First-principles data

With DFT-PBEsol, we obtain for In2CrN3 (C2/m) a conventional cell volume of 136.8 Å³, a number of formula units Z of 2 and a volume per atom of 11.40 Å³.
With r2SCANh, we obtain for PdZn$_{15}$O$_{16}$ (Cm) a conventional cell volume (Z = 2) of 762.2 Å³.
Calculations on NiPtFe$_{2}$B$_{2}$ (Fmm2) with DFT-PBE yield a conventional cell volume (24 atoms) of 238.7 Å³.
Calculations on Au$_{2}$CuMn (Pmmn) with DFT-r2SCAN yield a conventional cell volume of 123.5 Å³ and a number of atoms in the cell of 8.
With HISS+SOC, we obtain for Ag$_{2}$CaBaP$_{2}$ (P$\bar{3}$m1) a conventional cell volume of 140.0 Å³ and a number of atoms in the cell of 6.
Calculations on Cu$_{11}$Ru (C2/m) with PET-OMat-S (machine-learned potential) yield a conventional cell volume (24 atoms) of 289.2 Å³ and a volume per atom of 12.05 Å³.
With PBE+D3(BJ), we obtain for ZrI4 (C2/c) a conventional cell volume of 785.6 Å³ and a number of formula units Z of 4.
Calculations on RuMnTa$_{2}$ (P4/mmm) with DFT-PBEsol yield a conventional cell volume of 58.61 Å³ and a number of atoms in the cell of 4.
With PET-OMat-S (machine-learned potential), we obtain for NiScSi (Imma) a conventional cell volume (Z = 4) of 170.5 Å³.
Calculations on SnGe$_{2}$SiO$_{8}$ (Pmmn) with DFT-PBEsol yield a conventional cell volume of 233.6 Å³, a number of atoms in the cell of 24 and a volume per atom of 9.735 Å³.
Calculations on NaLiCdTiO4 (I-4) with CHGNet 0.3.0 (machine-learned potential) yield a conventional cell volume of 224.4 Å³ and a number of atoms in the cell of 16.
With DFT-r2SCAN, we obtain for MnRu2 (Cm) a conventional cell volume of 161.8 Å³ and a number of atoms in the cell of 12.
With DFT-r2SCAN, we obtain for YNa$_{2}$KBr$_{6}$ (R3) a conventional cell volume (hexagonal axes) of 991.0 Å³ and a number of formula units Z of 3.
Calculations on MoSnGaO$_{6}$ (P4$_{2}$nm) with r2SCAN+U yield a conventional cell volume (Z = 2) of 199.1 Å³.
With N12, we obtain for AuSrAs (P6$_{3}$/mmc) a conventional cell volume (6 atoms) of 144.6 Å³ and a volume per atom of 24.10 Å³.
Calculations on rocksalt HfN with DFT (LDA) yield a conventional cell volume of 89.21 Å³ and a number of atoms in the cell of 8.
Calculations on Al$_{2}$Ag$_{5}$Mg (Immm) with DFT-r2SCAN yield a conventional cell volume (16 atoms) of 295.4 Å³.
Calculations on Y$_{2}$SrF$_{8}$ (C2/m) with r2SCAN0 yield a conventional cell volume (Z = 2) of 286.9 Å³ and a volume per atom of 13.04 Å³.
With DFT-r2SCAN, we obtain for GaFe$_{4}$Ta$_{3}$ (R$\bar{3}$m) a conventional cell volume (hexagonal axes) of 330.0 Å³ and a number of formula units Z of 3.
Calculations on Ge$_{4}$TeS$_{3}$ (P$\bar{1}$) with r2SCAN+rVV10 yield a conventional cell volume of 372.0 Å³ and a number of formula units Z of 2.
Calculations on U$_{2}$AsN$_{2}$ (P$\bar{3}$m1) with DFT-PBEsol yield a conventional cell volume of 82.05 Å³, a number of formula units Z of 1 and a volume per atom of 16.41 Å³.
Calculations on PdF$_{3}$ (P321) with vdW-DF-cx (remark: doubtful: it relaxed to a cell whose proportions differ from the given one's by over 8%) yield a conventional cell volume (Z = 3) of 162.2 Å³.
With PBE+U, we obtain for HfMn$_{3}$Rb$_{2}$F$_{12}$ (R$\bar{3}$m) a conventional cell volume (hexagonal axes) of 1021 Å³ and a number of formula units Z of 3.
Calculations on FeCoPt2 (P4/mmm) with PET-OMat-S (machine-learned potential) yield a conventional cell volume (Z = 1) of 52.39 Å³.
Calculations on SnAlRu$_{3}$Y (P6/mmm) with optPBE-vdW yield a conventional cell volume (12 atoms) of 222.2 Å³.
Calculations on Pb$_{4}$MgSe$_{4}$Te (I4mm) with PET-OMat-S (machine-learned potential) yield a conventional cell volume (Z = 2) of 597.1 Å³.
Calculations on RuTa$_{3}$ (Pm$\bar{3}$n) with PET-OMat-S (machine-learned potential) yield a conventional cell volume (8 atoms) of 137.8 Å³.
With DFT-PBEsol, we obtain for CuAuZr$_{2}$Si$_{4}$ (P$\bar{4}$m2) a conventional cell volume of 126.9 Å³ and a number of formula units Z of 1.
Calculations on Sc$_{4}$GeS$_{3}$ (I4/mmm) with DFT-PBEsol yield a conventional cell volume (Z = 2) of 285.7 Å³.
With DFT-PBE, we obtain for W$_{2}$TaN$_{3}$ (P$\bar{6}$m2) a conventional cell volume (Z = 1) of 63.16 Å³.
Calculations on Bi$_{2}$CaNa$_{4}$ (R3m) with r2SCAN+rVV10 yield a conventional cell volume (hexagonal axes) of 634.6 Å³ and a number of atoms in the cell of 21.
Calculations on C4H6AgN3 (Pna2_1, No. 33) with r2SCAN+rVV10 yield a conventional cell volume (56 atoms) of 529.8 Å³.